DFT results

| Compound | Symmetry | System | Theory | Median free path (heat carriers) [nm] | Median speed (heat carriers) [km/s] | Median lifetime (heat carriers) [ps] |
|---|---|---|---|---|---|---|
| tetragonal MnFeS2 | #115 | at 600 kelvin | r2SCAN+rVV10 | 20 | 2.8 | 7.8 |
| orthorhombic SrDy2S4 | #62 | at 300 kelvin | r2SCAN meta-GGA | 34 | 2.2 | 11 |
| rhombohedral YCu3S3 | #148 | at 300 kelvin | r2SCAN meta-GGA | 17 | 2.5 | 6.5 |
| tetragonal GdZnAsO | #129 | at 600 kelvin | r2SCAN meta-GGA | 8.5 | 2.2 | 4.2 |
| monoclinic Y4N2Se2S | #12 | at 600 kelvin | r2SCAN meta-GGA | 16 | 2.7 | 5.4 |
| TiCr2 | Fd-3m | at 600 K | r2SCAN meta-GGA | 46 | 3.6 | 12 |
| stannite-type copper cobalt tin sulphide | - | at 300 kelvin | r2SCAN meta-GGA | 160 | 2.4 | 66 |
| beta-MnS | F-43m | at 300 K | r2SCAN meta-GGA | 240 | 2.6 | 82 |
| Sm2OS2 | P21/c | at 600 K | r2SCAN meta-GGA | 18 | 2.3 | 7.2 |
| orthorhombic K2ZnTe2 | #72 | at 300 kelvin | r2SCAN+rVV10 | 19 | 1.4 | 10 |
| orthorhombic In3PS3 | #31 | at 300 kelvin | r2SCAN+rVV10 | 29 | 1.7 | 18 |
| monoclinic Sr2Ca3Sb4 | #14 | at 600 kelvin | r2SCAN+rVV10 | 8.3 | 2.1 | 3.9 |
| D022 TaPd3 | I4/mmm | at 600 K | r2SCAN meta-GGA | 6.9 | 2.1 | 3.4 |
| La4N2S3 | Pnnm | at 600 K | r2SCAN meta-GGA | 10 | 2.4 | 4.7 |
| CrRhGeO6 | P42nm | at 300 K | r2SCAN+U | 120 | 4.3 | 20 |
| monoclinic SbP5 | #8 | at 600 kelvin | r2SCAN+rVV10 | 11 | 2.7 | 3.4 |
| tetragonal Sr5Se4S | #139 | at 600 kelvin | r2SCAN+rVV10 | 17 | 2.2 | 8.2 |
| Y3CuGeS7 | P63 | at 300 K | r2SCAN meta-GGA | 43 | 2.8 | 12 |
| MgGeAs2 | I-42d | at 600 K | r2SCAN meta-GGA | 79 | 2.5 | 29 |
| monoclinic LaTaN3 | #8 | at 600 kelvin | r2SCAN meta-GGA | 16 | 2.8 | 5.5 |
| monoclinic scandium sesquitelluride | #11 | at 300 kelvin | r2SCAN+rVV10 | 49 | 1.9 | 24 |
| huntite-type ytterbium aluminium borate | - | at 600 kelvin | r2SCAN meta-GGA | 3.9 | 3.1 | 1.0 |
| Ag3TaTe4 | P-43m | at 600 K | r2SCAN+rVV10 | 40 | 1.1 | 32 |
| orthorhombic TiRu7O16 | #71 | at 600 kelvin | r2SCAN meta-GGA | 35 | 4.1 | 6.1 |